Simulation summary

MnSb2Tb (P4/nmm) by PET-OMat-S (machine-learned potential) → volume of the conventional unit cell 192.1 Å³, number of formula units Z 2
Ag2TcFCl5 (I4mm) by GGA-PBEsol → cell volume V (Z = 2) 410.9 Å³
AgF2LaO (Pnma) by r²SCAN → unit cell volume (Z = 4) 342.2 Å³
As4CuInSi4 (P2/c) by HSE → unit cell volume 440.2 Å³, number of atoms in the cell 20, volume per atom 22.01 Å³
W2MoSi6 (C222) by PET-OMAD-S (machine-learned potential) → volume of the conventional unit cell 239.1 Å³, number of atoms in the cell 18, volume per atom 13.28 Å³
GdNi2As2 (I4/mmm) by r²SCAN → unit cell volume (Z = 2) 160.7 Å³
CoCu3 (I4/mmm) by MACE-MPA-0 (machine-learned potential) → cell volume V (Z = 2) 94.01 Å³
CuF6Sn (P-1) by r²SCAN → unit cell volume 105.0 Å³, number of atoms in the cell 8
AlO3Sb (R-3c) by GGA-PBE → unit cell volume (hexagonal axes, Z = 6) 322.2 Å³
Pt3SiGe (Cmcm) by GGA-PBEsol → volume of the unit cell 309.8 Å³, number of formula units Z 4
Cu7Pt3 (C2/m) by r²SCAN → conventional cell volume (20 atoms) 254.0 Å³
Sc2S3 (C2/c) by GGA-PBEsol → unit-cell volume (Z = 4) 409.3 Å³
OSe5Zn6 (Pm) by GGA-PBEsol → volume of the conventional unit cell 244.1 Å³, number of atoms in the cell 12
OSSn (P2_13) by GGA-PBEsol (remark: doubtful) → unit cell volume 187.0 Å³, number of atoms in the cell 12
AlN2Sc3 (P6_3/mmc) by r2SCAN+rVV10 → volume of the conventional unit cell (12 atoms) 173.3 Å³
Ag2Cu2Zn3 (C2/m) by r²SCAN → unit cell volume (Z = 2) 197.4 Å³
Co4Cr2Ga7 (R-3m) by r²SCAN → unit cell volume (hexagonal axes) 511.3 Å³, number of atoms in the cell 39
RbC8 (rubidium graphite) (Fddd) by r²SCAN → unit-cell volume 960.5 Å³, number of formula units Z 8
jeppeite (K2Ti6O13) (C2/m) by r²SCAN → conventional cell volume 533.0 Å³, number of atoms in the cell 42
Ag2Cu4Ni (I4mm) by PET-OMat-S (machine-learned potential) → unit cell volume 186.8 Å³, number of atoms in the cell 14
LiCo3Rh4 (P4/mmm) by r²SCAN → unit cell volume 102.0 Å³, number of formula units Z 1, volume per atom 12.75 Å³
MgSc2Th (Fm-3m) by r²SCAN → unit-cell volume (Z = 4) 419.7 Å³
La2O9Ti3Y (P4/mmm) by r²SCAN → volume of the unit cell 179.1 Å³, number of atoms in the cell 15
B4CrZr (Cmmm) by GGA-PBEsol → volume of the unit cell 212.2 Å³, number of atoms in the cell 24